Calculated properties

With PET-OMat-S (machine-learned potential), we obtain for CoNiGeSi in P21 a conventional cell volume of 95.39 Å³ and a number of formula units Z of 2.
With r2SCAN, we obtain for CdCsLaTe3 in Cmcm a conventional cell volume (Z = 4) of 983.6 Å³ and a volume per atom of 40.98 Å³.
Calculations on Ag(C5H5N)(SCN) in P2_12_12_1 with r²SCAN+D4 yield a conventional cell volume of 746.4 Å³ and a number of formula units Z of 4.
With LDA, we obtain for titanium(II) fluoride in Fm-3m a conventional cell volume (12 atoms) of 126.2 Å³ and a volume per atom of 10.52 Å³.
Calculations on TaW4ZrN6 in P-6m2 with PBEsol yield a conventional cell volume (12 atoms) of 125.8 Å³.
With PBEsol, we obtain for Cd4Mg2S3Te3 in P3m1 a conventional cell volume (Z = 1) of 343.6 Å³.
Calculations on Au4Cu3Ni in Pmmm with r2SCAN yield a conventional cell volume of 114.9 Å³, a number of formula units Z of 1 and a volume per atom of 14.36 Å³.
With HSE06, we obtain for wurtzite magnesium monoxide a conventional cell volume (Z = 2) of 47.17 Å³.